We ran r2SCAN+SOC on GeSbTe3 (R-3) (remark: The undoped crystal's own electrons and holes change the coefficient by 10 μV/K or more up to 10¹⁸ per cm³ at 300 K, up to 10¹⁹ at 600 K and up to 10²⁰ at 900 K, and the second set's often at heavier doping and lower temperature too. Those values, of which some even have their sign reversed, hang on the gap, and on giving electrons and holes the same relaxation time. r2SCAN usually makes a gap too narrow. HSE06 gives these bands a gap of 0.34 eV) and found that its Seebeck tensor component S_aa at 300 K without doping is -285 μV K⁻¹, its Seebeck tensor component S_aa at 600 K without doping is -137 μV K⁻¹, its Seebeck tensor component S_aa at 900 K without doping is -97 μV K⁻¹, its undoped thermopower at 300 K with ∇T along c is 56 μV K⁻¹, its undoped thermopower at 600 K with ∇T along c is 100 μV K⁻¹ and its undoped thermopower at 900 K with ∇T along c is 86 μV K⁻¹.

When Ba6AsP3 (R3) is calculated with r2SCAN+SOC (remark: The undoped crystal's own electrons and holes change the coefficient by 10 μV/K or more up to 10¹⁸ per cm³ at 900 K, and the second set's often at heavier doping and lower temperature too. Those values hang on the gap, and on giving electrons and holes the same relaxation time. r2SCAN usually makes a gap too narrow. HSE06 gives these bands a gap of 1.43 eV), the Seebeck tensor component S_aa at 900 K without doping is -500 μV K⁻¹ and the undoped thermopower at 900 K with ∇T along c is -557 μV K⁻¹.

When Bi2 Ge1 Te4 (R-3m) is calculated with r2SCAN+SOC (remark: The undoped crystal's own electrons and holes change the coefficient by 10 μV/K or more up to 10¹⁹ per cm³ at 300 K, up to 10²⁰ at 600 K and up to 10²⁰ at 900 K, and the second set's often at heavier doping and lower temperature too. Those values hang on the gap, and on giving electrons and holes the same relaxation time. r2SCAN usually makes a gap too narrow. HSE06 gives these bands a gap of 0.07 eV), the Seebeck tensor component S_aa at 300 K without doping is -7 μV K⁻¹, the Seebeck tensor component S_aa at 600 K without doping is 40 μV K⁻¹, the Seebeck tensor component S_aa at 900 K without doping is 33 μV K⁻¹, the undoped thermopower at 300 K with ∇T along c is 200 μV K⁻¹, the undoped thermopower at 600 K with ∇T along c is 302 μV K⁻¹ and the undoped thermopower at 900 K with ∇T along c is 264 μV K⁻¹.

When Bi1 La3 Te3 (R-3) is calculated with HSE06+SOC, the Seebeck coefficient S of the undoped material at 300 K is -118 μV K⁻¹, the Seebeck coefficient S of the undoped material at 600 K is -80 μV K⁻¹ and the Seebeck coefficient S of the undoped material at 900 K is -83 μV K⁻¹.